First-principles data

Compound  Symmetry  Case  Theory  Result
CsPd₂F₅  Imma  at T = 300 K  r²SCAN  median phonon group velocity (heat-carrying modes, minimum-κ direction) 1.1 km s⁻¹; median lifetime of phonons carrying heat along the worst-conducting direction 7.4 ps
SrIn₂SnO₆  R-3  at T = 600 K  r²SCAN  median velocity of phonons carrying heat along the best-conducting direction 2.7 km s⁻¹; κ-weighted median phonon lifetime for transport along the most conductive direction 6.7 ps